Simulation summary

At the r²SCAN+U level, Na2NiFeF7 (Imma) shows a crystallographic density D$_{x}$ of 3.54 g/cm³ and an E$_{compound}$ − E$_{competing}$ phases of 2 meV/atom.

According to DFT (r2SCAN), CsLiSO$_{3}$·2H$_{2}$O (Cm) has a crystallographic density D$_{x}$ of 2.79 g/cm³, an E$_{compound}$ − E$_{competing}$ phases of 44 meV/atom and an atomisation energy per atom of 3.87 eV/atom.

According to r²SCAN+rVV10, KRuN (P4/nmm) has a crystallographic density D$_{x}$ of 3.95 g/cm³, an atomisation energy per atom of 3.99 eV/atom and a Fermi-level density of states of 0.369 per eV per atom.

At the DFT (PBE) level, Zr$_{2}$N$_{2}$O (I4/mmm) shows a crystallographic density D$_{x}$ of 4.183 g/cm³, an average nearest-neighbor distance ⟨d$_{NN}$⟩ of 2.049 Å, an a of 4.027 Å, a cell length c of 11.09 Å and an average of the 4 shortest interatomic distances from the Zr site of 2.118 Å.

At the DFT (r2SCAN) level, Y$_{3}$B$_{4}$F$_{2}$ (Immm) shows a crystallographic density D$_{x}$ of 4.92 g/cm³, an E$_{compound}$ − E$_{competing}$ phases of 76 meV/atom, an atomisation energy per atom of 5.99 eV/atom and a Fermi-level density of states of 0.29 per eV per atom.

At the DFT (PBE) level, Y$_{2}$AlGe$_{2}$ (P4/mbm) shows a crystallographic density D$_{x}$ of 5.44 g/cm³, an E$_{compound}$ − E$_{competing}$ phases of 21 meV/atom, an atomisation energy per atom of 4.60 eV/atom and a Fermi-level density of states of 0.48 per eV per atom.

According to r²SCAN+rVV10, Nb$_{3}$TeCl$_{7}$ (P3m1) has a crystallographic density D$_{x}$ of 3.98 g/cm³, an E$_{compound}$ − E$_{competing}$ phases of 14 meV/atom and an atomisation energy per atom of 4.44 eV/atom.

At the DFT (PBE) level, LiTaWO$_{6}$ (Ima2) shows a crystallographic density D$_{x}$ of 5.42 g/cm³, an E$_{compound}$ − E$_{competing}$ phases of 62 meV/atom and an atomisation energy per atom of 6.51 eV/atom.